First-principles data

At the r2SCAN+rVV10 level, AuK$_{2}$H [Cmcm] shows an EFG tensor eigenvalue V$_{zz}$ for H of 0.091 ×10²¹ V/m², an asymmetry parameter of the electric field gradient at H of 0.07, a magnitude of the H quadrupole coupling constant of 0.0063 MHz and a frequency of the uppermost H NQR line of 0.0048 MHz.

At the r²SCAN level, Cu$_{2}$RhSr$_{2}$ [Immm] shows an EFG tensor eigenvalue V$_{zz}$ for Sr of -4.90 ×10²¹ V/m², an asymmetry parameter of the electric field gradient at Sr of 0.04, a magnitude of the Sr quadrupole coupling constant of 36.1 MHz, a frequency of the uppermost Sr NQR line of 6.02 MHz, an EFG tensor eigenvalue V$_{zz}$ for Rh of -6.19 ×10²¹ V/m² and an asymmetry parameter of the electric field gradient at Rh of 0.20.

At the r2SCAN+rVV10 level, GaI3 [P21/c] shows an EFG tensor eigenvalue V$_{zz}$ for Ga of -7.97 ×10²¹ V/m², an asymmetry parameter of the electric field gradient at Ga of 0.65, a magnitude of the Ga quadrupole coupling constant of 33.0 MHz and a frequency of the uppermost Ga NQR line of 17.6 MHz.

At the r²SCAN level, InIrRhTi [I$\bar{4}$m2] shows an EFG tensor eigenvalue V$_{zz}$ for In of 0.00 ×10²¹ V/m².

According to r²SCAN, GaMg$_{2}$LaSi [I4mm] has an EFG tensor eigenvalue V$_{zz}$ for Si of 2.46 ×10²¹ V/m² and an asymmetry parameter of the electric field gradient at Si of 0.00.

According to r²SCAN, Zn$_{8}$Ir$_{4}$Mg [I4/mmm] has an EFG tensor eigenvalue V$_{zz}$ for Mg of 1.36 ×10²¹ V/m², an asymmetry parameter of the electric field gradient at Mg of 0.00, a magnitude of the Mg quadrupole coupling constant of 6.56 MHz and a frequency of the uppermost Mg NQR line of 1.97 MHz.

At the r²SCAN level, PdY$_{2}$RaO$_{5}$ [P4/mbm] shows an EFG tensor eigenvalue V$_{zz}$ for Ra of -23.1 ×10²¹ V/m², an asymmetry parameter of the electric field gradient at Ra of 0.00, an EFG tensor eigenvalue V$_{zz}$ for Y of 5.57 ×10²¹ V/m² and an asymmetry parameter of the electric field gradient at Y of 0.17.

According to r²SCAN, La2NiS [Cmcm] has an EFG tensor eigenvalue V$_{zz}$ for Ni of 5.07 ×10²¹ V/m², an asymmetry parameter of the electric field gradient at Ni of 0.14, a magnitude of the Ni quadrupole coupling constant of 19.8 MHz, a frequency of the uppermost Ni NQR line of 9.95 MHz, an EFG tensor eigenvalue V$_{zz}$ for S of 0.77 ×10²¹ V/m² and an asymmetry parameter of the electric field gradient at S of 0.66.

At the r2SCAN+U level, Pu$_{3}$AlTl$_{2}$O$_{12}$ [C2/m] shows an EFG tensor eigenvalue V$_{zz}$ for Tl of -7.97 ×10²¹ V/m², an asymmetry parameter of the electric field gradient at Tl of 0.15, an EFG tensor eigenvalue V$_{zz}$ for Al of 2.14 ×10²¹ V/m², an asymmetry parameter of the electric field gradient at Al of 0.02, a magnitude of the Al quadrupole coupling constant of 7.58 MHz and a frequency of the uppermost Al NQR line of 2.27 MHz.

According to r²SCAN, Sc$_{2}$CuSeS$_{3}$ [R$\bar{3}$m] has an EFG tensor eigenvalue V$_{zz}$ for Cu of 1.99 ×10²¹ V/m², an asymmetry parameter of the electric field gradient at Cu of 0.00, a magnitude of the Cu quadrupole coupling constant of 10.6 MHz, a frequency of the uppermost Cu NQR line of 5.30 MHz, an EFG tensor eigenvalue V$_{zz}$ for Se of 8.66 ×10²¹ V/m² and an asymmetry parameter of the electric field gradient at Se of 0.00.

At the r2SCAN+rVV10 level, CeRbSeS [R3m] shows an EFG tensor eigenvalue V$_{zz}$ for S of 0.104 ×10²¹ V/m², an asymmetry parameter of the electric field gradient at S of 0.00, a magnitude of the S quadrupole coupling constant of 0.174 MHz and a frequency of the uppermost S NQR line of 0.087 MHz.

According to r²SCAN, Ag$_{2}$CuZr [Pmm2] has an EFG tensor eigenvalue V$_{zz}$ for Zr of -4.92 ×10²¹ V/m², an asymmetry parameter of the electric field gradient at Zr of 0.80, a magnitude of the Zr quadrupole coupling constant of 21.0 MHz, a frequency of the uppermost Zr NQR line of 5.73 MHz, an EFG tensor eigenvalue V$_{zz}$ for Cu of -0.90 ×10²¹ V/m² and an asymmetry parameter of the electric field gradient at Cu of 0.18.

At the r²SCAN level, Pt$_{3}$Pd$_{3}$Hf$_{2}$ [Pmmm] shows an EFG tensor eigenvalue V$_{zz}$ for Hf of 3.43 ×10²¹ V/m², an asymmetry parameter of the electric field gradient at Hf of 1, a magnitude of the Hf quadrupole coupling constant of 280 MHz and a frequency of the uppermost Hf NQR line of 53.5 MHz.

According to r2SCAN+rVV10, Sr$_{5}$Ba$_{2}$Sb$_{3}$O$_{2}$ [I4/mmm] has an EFG tensor eigenvalue V$_{zz}$ for Ba of 4.95 ×10²¹ V/m², an asymmetry parameter of the electric field gradient at Ba of 0.00, a magnitude of the Ba quadrupole coupling constant of 28.2 MHz, a frequency of the uppermost Ba NQR line of 14.1 MHz, an EFG tensor eigenvalue V$_{zz}$ for O of 0.86 ×10²¹ V/m² and an asymmetry parameter of the electric field gradient at O of 0.00.

At the r2SCAN+rVV10 level, SnSr$_{3}$As$_{4}$ [Pnma] shows an EFG tensor eigenvalue V$_{zz}$ for Sn of 4.55 ×10²¹ V/m² and an asymmetry parameter of the electric field gradient at Sn of 0.82.

At the r2SCAN+rVV10 level, TlLiCs$_{2}$Cl$_{6}$ [Fm$\bar{3}$m] shows an EFG tensor eigenvalue V$_{zz}$ for Cs of 0.00 ×10²¹ V/m², an EFG tensor eigenvalue V$_{zz}$ for Li of 0.00 ×10²¹ V/m², an EFG tensor eigenvalue V$_{zz}$ for Tl of 0.00 ×10²¹ V/m², an EFG tensor eigenvalue V$_{zz}$ for Cl of 14.5 ×10²¹ V/m², an asymmetry parameter of the electric field gradient at Cl of 0.00 and a magnitude of the Cl quadrupole coupling constant of 28.6 MHz.